DFT results

Q: What does Boltzmann equation in PET-MAD, on a structure that the potential relaxed and DFT didn't give for ZnAs2 (space group I4122) (temperature: 300)?
A: The coherence fraction κC/κL at 300 K (MLIP, BTE) is 3.00 %, the τ_4ph⁻¹/τ_tot⁻¹ for heat-carrying phonons at T = 300 K (machine-learned potential, Boltzmann equation) is 8.0 %, the phonon mean-free-path at a normalised accumulated thermal conductivity of 0.5 at 300 K (Peierls–Boltzmann equation, ML interatomic potential) is 52.5 nm, the κL along a at 300 K (MLIP, BTE) is 3.33 W/m·K, the κL along b at 300 K (BTE, MLIP) is 3.33 W/m·K and the lattice thermal conductivity along the c axis at 300 K (BTE, MLIP) is 5.64 W/m·K.

Task: estimate the Boltzmann equation in PET-OMat, on a structure that the potential relaxed and DFT didn't result for HfRu2P2 (space group Pnma, No. 62) (temperature: 300).
Answer: coherence fraction κC/κL at 300 K (MLIP, BTE) 3.33 %, τ_4ph⁻¹/τ_tot⁻¹ for heat-carrying phonons at T = 300 K (machine-learned potential, Boltzmann equation) 2.9 %, phonon mean-free-path at a normalised accumulated thermal conductivity of 0.5 at 300 K (Peierls–Boltzmann equation, ML interatomic potential) 59.5 nm, κL along a at 300 K (MLIP, BTE) 6.48 W/m·K, κL along b at 300 K (BTE, MLIP) 5.70 W/m·K and lattice thermal conductivity along the c axis at 300 K (BTE, MLIP) 5.19 W/m·K